DFT results

Q: What does DFT (LDA) give for RhAgCu2 in Pmm2?
A: The volume is 13.0 Å3/atom.